DFT results

Task: estimate the r²SCAN+rVV10 shifted to the HSE06 gap result for Sc<sub>2</sub>Te<sub>3</sub> [No. 166].
Answer: calculated onset above band gap 0.81 eV, onset of direct absorption at 10 per μm 2.04 eV, direct absorption at 589 nm 11 per μm and efficiency of an ideal solar cell 0.5 μm thick by direct absorption 11.9 %

Q: What does r²SCAN shifted to the HSE06 gap give for WO<sub>3</sub> [No. 167]?
A: The calculated onset above band gap is 0.38 eV, the onset of direct absorption at 10 per μm is 2.97 eV, the direct absorption at 589 nm is 0.00 per μm and the efficiency of an ideal solar cell 0.5 μm thick by direct absorption is 11.8 %.

Task: estimate the r²SCAN shifted to the HSE06 gap result for Y<sub>2</sub>O<sub>2</sub>Te [No. 70].
Answer: calculated onset above band gap 0.90 eV, onset of direct absorption at 10 per μm 4.00 eV, direct absorption at 589 nm 0.00 per μm and efficiency of an ideal solar cell 0.5 μm thick by direct absorption 1.7 %

Q: What does r²SCAN+U shifted to the HSE06 gap give for PaGeV2O8 [Cmm2]?
A: The calculated onset above band gap is 0.64 eV, the onset of direct absorption at 10 per μm is 2.76 eV, the direct absorption at 589 nm is 0.00 per μm and the efficiency of an ideal solar cell 0.5 μm thick by direct absorption is 6.5 %.

Task: estimate the r²SCAN+rVV10 shifted to the HSE06 gap result for AgMgGaSe3 [Cm].
Answer: calculated onset above band gap 0.19 eV, onset of direct absorption at 10 per μm 3.18 eV, direct absorption at 589 nm 4.0 per μm and efficiency of an ideal solar cell 0.5 μm thick by direct absorption 26.1 %

Q: What does r²SCAN+U shifted to the HSE06 gap give for NiIrF6 [P-31c]?
A: The calculated onset above band gap is 0.06 eV, the onset of direct absorption at 10 per μm is 3.94 eV, the direct absorption at 589 nm is 1.3 per μm and the efficiency of an ideal solar cell 0.5 μm thick by direct absorption is 9.6 %.

Task: estimate the r²SCAN+U shifted to the HSE06 gap result for CoV2O6 [P21/c].
Answer: calculated onset above band gap 0.01 eV, onset of direct absorption at 10 per μm 2.75 eV, direct absorption at 589 nm 0.00 per μm and efficiency of an ideal solar cell 0.5 μm thick by direct absorption 10.0 %

Q: What does r²SCAN+rVV10 shifted to the HSE06 gap give for Zn<sub>2</sub>P<sub>2</sub>Se<sub>6</sub> [No. 148]?
A: The calculated onset above band gap is 0.51 eV, the onset of direct absorption at 10 per μm is 3.20 eV, the direct absorption at 589 nm is 0.00 per μm and the efficiency of an ideal solar cell 0.5 μm thick by direct absorption is 7.2 %.

Q: What does r²SCAN+rVV10 shifted to the HSE06 gap give for Tl<sub>2</sub>NpI<sub>2</sub>Br<sub>4</sub> [No. 12]?
A: The calculated onset above band gap is 0.22 eV, the onset of direct absorption at 10 per μm is 4.09 eV, the direct absorption at 589 nm is 0.00 per μm and the efficiency of an ideal solar cell 0.5 μm thick by direct absorption is 7.2 %.

Task: estimate the r²SCAN shifted to the HSE06 gap result for LaAu<sub>5</sub>S<sub>4</sub> [No. 2].
Answer: calculated onset above band gap 0.15 eV, onset of direct absorption at 10 per μm 2.24 eV, direct absorption at 589 nm 4.8 per μm and efficiency of an ideal solar cell 0.5 μm thick by direct absorption 24.2 %

Q: What does r²SCAN shifted to the HSE06 gap give for SrCuSbOSe<sub>2</sub> [No. 11]?
A: The calculated onset above band gap is 0.15 eV, the onset of direct absorption at 10 per μm is 2.25 eV and the efficiency of an ideal solar cell 0.5 μm thick by direct absorption is 20.4 %.

Q: What does r²SCAN+rVV10 shifted to the HSE06 gap give for SbSeI [No. 11]?
A: The calculated onset above band gap is 0.37 eV, the onset of direct absorption at 10 per μm is 2.22 eV, the direct absorption at 589 nm is 8.1 per μm and the efficiency of an ideal solar cell 0.5 μm thick by direct absorption is 20.4 %.

Q: What does r²SCAN shifted to the HSE06 gap give for RhAsP [No. 14]?
A: The calculated onset above band gap is 0.58 eV, the onset of direct absorption at 10 per μm is 1.27 eV, the direct absorption at 589 nm is 32 per μm and the efficiency of an ideal solar cell 0.5 μm thick by direct absorption is 11.0 %.

Q: What does r²SCAN+U shifted to the HSE06 gap give for Na<sub>2</sub>NiMnO<sub>4</sub> [No. 10]?
A: The calculated onset above band gap is 0.92 eV, the onset of direct absorption at 10 per μm is 3.46 eV, the direct absorption at 589 nm is 0.00 per μm and the efficiency of an ideal solar cell 0.5 μm thick by direct absorption is 5.0 %.

Q: What does r²SCAN+rVV10 shifted to the HSE06 gap give for La<sub>3</sub>AuGeSe<sub>7</sub> [No. 173]?
A: The calculated onset above band gap is 0.31 eV, the onset of direct absorption at 10 per μm is 2.90 eV, the direct absorption at 589 nm is 0.00 per μm and the efficiency of an ideal solar cell 0.5 μm thick by direct absorption is 12.6 %.

Task: estimate the r²SCAN shifted to the HSE06 gap result for LiIrF<sub>6</sub> [No. 148].
Answer: calculated onset above band gap 0.04 eV, onset of direct absorption at 10 per μm 2.00 eV, direct absorption at 589 nm 14 per μm and efficiency of an ideal solar cell 0.5 μm thick by direct absorption 13.9 %

Task: estimate the r²SCAN+rVV10 shifted to the HSE06 gap result for Tl<sub>2</sub>AgCuS<sub>2</sub> [No. 72].
Answer: calculated onset above band gap 0.34 eV, onset of direct absorption at 10 per μm 1.53 eV, direct absorption at 589 nm 23 per μm and efficiency of an ideal solar cell 0.5 μm thick by direct absorption 21.7 %

Task: estimate the r²SCAN+U shifted to the HSE06 gap result for RaFe2AmO5 [P4/nmm].
Answer: calculated onset above band gap 0.96 eV, onset of direct absorption at 10 per μm 3.33 eV, direct absorption at 589 nm 0.00 per μm and efficiency of an ideal solar cell 0.5 μm thick by direct absorption 7.1 %

Q: What does r²SCAN+rVV10 shifted to the HSE06 gap give for Ca<sub>3</sub>Te<sub>2</sub>Se [No. 71]?
A: The calculated onset above band gap is 0.94 eV, the onset of direct absorption at 10 per μm is 3.59 eV, the direct absorption at 589 nm is 0.00 per μm and the efficiency of an ideal solar cell 0.5 μm thick by direct absorption is 1.8 %.

Task: estimate the r²SCAN+rVV10 shifted to the HSE06 gap result for CsAuSe3 [C2/c].
Answer: calculated onset above band gap 0.35 eV, onset of direct absorption at 10 per μm 2.35 eV, direct absorption at 589 nm 1.2 per μm and efficiency of an ideal solar cell 0.5 μm thick by direct absorption 16.9 %

Q: What does r²SCAN+U shifted to the HSE06 gap give for Sr<sub>2</sub>FeCrO<sub>6</sub> [No. 1]?
A: The calculated onset above band gap is 0.21 eV, the onset of direct absorption at 10 per μm is 2.11 eV, the direct absorption at 589 nm is 9.9 per μm and the efficiency of an ideal solar cell 0.5 μm thick by direct absorption is 24.5 %.

Q: What does r²SCAN shifted to the HSE06 gap give for SrCePuN<sub>3</sub> [No. 11]?
A: The calculated onset above band gap is 0.02 eV, the onset of direct absorption at 10 per μm is 0.98 eV, the direct absorption at 589 nm is 20 per μm and the efficiency of an ideal solar cell 0.5 μm thick by direct absorption is 30.0 %.

Q: What does r²SCAN shifted to the HSE06 gap give for AgPtO<sub>2</sub> [No. 12]?
A: The calculated onset above band gap is 0.70 eV, the onset of direct absorption at 10 per μm is 2.01 eV, the direct absorption at 589 nm is 17 per μm and the efficiency of an ideal solar cell 0.5 μm thick by direct absorption is 13.9 %.

Q: What does r²SCAN+rVV10 shifted to the HSE06 gap give for Rb<sub>8</sub>Sb<sub>2</sub>Se [No. 71]?
A: The calculated onset above band gap is 0.27 eV, the onset of direct absorption at 10 per μm is 2.17 eV, the direct absorption at 589 nm is 8.3 per μm and the efficiency of an ideal solar cell 0.5 μm thick by direct absorption is 24.3 %.

Q: What does r²SCAN shifted to the HSE06 gap give for Na2ZrGeS5 [No. 36]?
A: The calculated onset above band gap is 0.08 eV, the onset of direct absorption at 10 per μm is 3.34 eV, the direct absorption at 589 nm is 1.1 per μm and the efficiency of an ideal solar cell 0.5 μm thick by direct absorption is 17.5 %.

Q: What does r²SCAN+rVV10 shifted to the HSE06 gap give for Ba3Ga2Sb4 [C2/c]?
A: The calculated onset above band gap is 0.53 eV, the onset of direct absorption at 10 per μm is 1.68 eV, the direct absorption at 589 nm is 27 per μm and the efficiency of an ideal solar cell 0.5 μm thick by direct absorption is 18.7 %.

Task: estimate the r²SCAN+U shifted to the HSE06 gap result for Ni<sub>2</sub>SbO<sub>3</sub> [No. 2].
Answer: calculated onset above band gap 0.02 eV, onset of direct absorption at 10 per μm 2.33 eV, direct absorption at 589 nm 5.8 per μm and efficiency of an ideal solar cell 0.5 μm thick by direct absorption 29.0 %

Q: What does r²SCAN+U shifted to the HSE06 gap give for Na<sub>2</sub>Sc<sub>2</sub>MoO<sub>6</sub> [No. 12]?
A: The calculated onset above band gap is 0.44 eV, the onset of direct absorption at 10 per μm is 4.17 eV, the direct absorption at 589 nm is 0.34 per μm and the efficiency of an ideal solar cell 0.5 μm thick by direct absorption is 6.3 %.

Task: estimate the r²SCAN+rVV10 shifted to the HSE06 gap result for C<sub>8</sub>H<sub>4</sub>Cu<sub>2</sub>IN<sub>5</sub> [No. 15].
Answer: calculated onset above band gap 0.04 eV, onset of direct absorption at 10 per μm 3.07 eV, direct absorption at 589 nm 0.00 per μm and efficiency of an ideal solar cell 0.5 μm thick by direct absorption 10.1 %

Task: estimate the r²SCAN shifted to the HSE06 gap result for Sr3CoON2 [No. 123].
Answer: calculated onset above band gap 0.57 eV, onset of direct absorption at 10 per μm 2.92 eV, direct absorption at 589 nm 0.00 per μm and efficiency of an ideal solar cell 0.5 μm thick by direct absorption 7.0 %

Task: estimate the r²SCAN shifted to the HSE06 gap result for Ba<sub>2</sub>FeN<sub>2</sub> [No. 12].
Answer: calculated onset above band gap 0.59 eV, onset of direct absorption at 10 per μm 1.61 eV, direct absorption at 589 nm 16 per μm and efficiency of an ideal solar cell 0.5 μm thick by direct absorption 16.8 %

Task: estimate the r²SCAN+rVV10 shifted to the HSE06 gap result for K4CdAs2 [R-3m].
Answer: calculated onset above band gap 0.63 eV, onset of direct absorption at 10 per μm 2.50 eV, direct absorption at 589 nm 3.2 per μm and efficiency of an ideal solar cell 0.5 μm thick by direct absorption 17.0 %